Simulation summary

magnesium gallium selenide (space group P-42m) by GGA-PBEsol -> unit-cell volume (7 atoms) 173.9 Å³
scandium tantalate (space group P-4m2) by GGA-PBE -> unit-cell volume 64.55 Å³, number of formula units Z 1, volume per atom 10.76 Å³